BaVO3 (space group Cm, no. 8) / r2SCAN+U / elastic constant C44 42.2 GPa / elastic constant C55 35.3 GPa / elastic constant C66 65.3 GPa / elastic constant C15 -5.8 GPa / elastic constant C25 1.0 GPa / elastic constant C35 4.0 GPa
TiVSe3 (space group R-3) / r2SCAN meta-GGA / elastic constant C11 122 GPa / elastic constant C12 39.6 GPa / elastic constant C13 52.3 GPa / elastic constant C33 125 GPa / elastic constant C44 64.7 GPa / elastic constant C14 -8.4 GPa
BiMgTeO6 (space group P-31c, no. 163) / r2SCAN meta-GGA / elastic constant C11 249 GPa / elastic constant C12 94.3 GPa / elastic constant C13 95.5 GPa / elastic constant C33 192 GPa / elastic constant C44 94.7 GPa / elastic constant C15 14.6 GPa
C26H22Cu3N8O10 (space group P-1) / r2SCAN+rVV10 / elastic constant C45 -1.1 GPa / elastic constant C46 -0.4 GPa / elastic constant C56 -1.9 GPa
CoSbAs (space group P2_1/c, no. 14) / r2SCAN meta-GGA / elastic constant C46 -27.2 GPa
SrBe3O4 (space group P-62c) / r2SCAN meta-GGA / elastic constant C11 312 GPa / elastic constant C12 100 GPa / elastic constant C13 50.8 GPa / elastic constant C33 307 GPa / elastic constant C44 53.6 GPa
YSc3S4 (space group Cmmm) / r2SCAN meta-GGA / elastic constant C44 35.1 GPa / elastic constant C55 109 GPa / elastic constant C66 34.5 GPa
FeGaF6 (space group R-3, no. 148) / r2SCAN+U / elastic constant C11 79.0 GPa / elastic constant C12 -22.9 GPa / elastic constant C13 31.8 GPa / elastic constant C33 126 GPa / elastic constant C44 65.8 GPa / elastic constant C14 -29.7 GPa
Sr2ZnAs2 (space group Ibam) / r2SCAN+rVV10 / elastic constant C44 23.8 GPa / elastic constant C55 32.0 GPa / elastic constant C66 29.4 GPa
CoPt4Cu (space group P4/mmm) / r2SCAN meta-GGA / elastic constant C11 430 GPa / elastic constant C12 128 GPa / elastic constant C13 189 GPa / elastic constant C33 300 GPa / elastic constant C44 97.9 GPa / elastic constant C66 56.9 GPa
C11H11BrN2O2S (space group P-1, no. 2) / r2SCAN+rVV10 / elastic constant C11 19.7 GPa / elastic constant C12 15.0 GPa / elastic constant C13 8.5 GPa / elastic constant C22 24.4 GPa / elastic constant C23 6.7 GPa / elastic constant C33 15.8 GPa
Ba2NiCu (space group R3m) / r2SCAN+rVV10 / elastic constant C11 42.6 GPa / elastic constant C12 15.3 GPa / elastic constant C13 6.7 GPa / elastic constant C33 27.5 GPa / elastic constant C44 1.5 GPa / elastic constant C14 0.9 GPa
SrMg2Ga2N4 (space group Cm, no. 8) / r2SCAN meta-GGA / elastic constant C11 208 GPa / elastic constant C12 68.2 GPa / elastic constant C13 103 GPa / elastic constant C22 264 GPa / elastic constant C23 70.6 GPa / elastic constant C33 209 GPa
BaNiCuAs2 (space group I-4m2) / r2SCAN meta-GGA / elastic constant C11 134 GPa / elastic constant C12 19.9 GPa / elastic constant C13 52.3 GPa / elastic constant C33 75.3 GPa / elastic constant C44 38.3 GPa / elastic constant C66 24.2 GPa
CuC10N2H6I4Cl2 (space group P-1, no. 2) / r2SCAN+rVV10 / elastic constant C44 7.9 GPa / elastic constant C55 7.4 GPa / elastic constant C66 6.5 GPa / elastic constant C14 0.1 GPa / elastic constant C15 -6.8 GPa / elastic constant C16 -2.8 GPa
CaFe5As3 (space group P2_1/m, no. 11) / r2SCAN meta-GGA / elastic constant C11 170 GPa / elastic constant C12 89.7 GPa / elastic constant C13 61.6 GPa / elastic constant C22 162 GPa / elastic constant C23 74.2 GPa / elastic constant C33 157 GPa
CaIn5 (space group Immm) / r2SCAN meta-GGA / elastic constant C11 55.8 GPa / elastic constant C12 27.0 GPa / elastic constant C13 49.7 GPa / elastic constant C22 66.0 GPa / elastic constant C23 30.2 GPa / elastic constant C33 54.3 GPa
Tb2Mo3Si4 (space group P2_1/c, no. 14) / r2SCAN meta-GGA / elastic constant C44 104 GPa / elastic constant C55 102 GPa / elastic constant C66 122 GPa / elastic constant C15 -3.3 GPa / elastic constant C25 -11.1 GPa / elastic constant C35 11.2 GPa
Y4CoPt3 (space group Pmm2, no. 25) / r2SCAN meta-GGA / elastic constant C11 121 GPa / elastic constant C12 88.7 GPa / elastic constant C13 62.4 GPa / elastic constant C22 126 GPa / elastic constant C23 90.3 GPa / elastic constant C33 128 GPa
BaSr7Ti8O24 (space group Pm-3m) / r2SCAN meta-GGA / elastic constant C11 346 GPa / elastic constant C12 109 GPa / elastic constant C44 122 GPa
VCo6Ga5 (space group Cmmm) / r2SCAN meta-GGA / elastic constant C11 326 GPa / elastic constant C12 93.3 GPa / elastic constant C13 141 GPa / elastic constant C22 324 GPa / elastic constant C23 143 GPa / elastic constant C33 258 GPa
Ba6AuZn5 (space group Cmmm, no. 65) / r2SCAN meta-GGA / elastic constant C11 45.6 GPa / elastic constant C12 13.0 GPa / elastic constant C13 16.7 GPa / elastic constant C22 44.9 GPa / elastic constant C23 16.5 GPa / elastic constant C33 40.6 GPa
Cs2Rb2RhO4 (space group C2/m, no. 12) / r2SCAN meta-GGA / elastic constant C44 12.5 GPa / elastic constant C55 15.6 GPa / elastic constant C66 5.7 GPa / elastic constant C15 10.0 GPa / elastic constant C25 3.9 GPa / elastic constant C35 10.5 GPa
CaLaMnNbO6 (space group Pc, no. 7) / r2SCAN+U / elastic constant C44 83.9 GPa / elastic constant C55 70.5 GPa / elastic constant C66 56.1 GPa / elastic constant C15 2.1 GPa / elastic constant C25 -5.6 GPa / elastic constant C35 6.0 GPa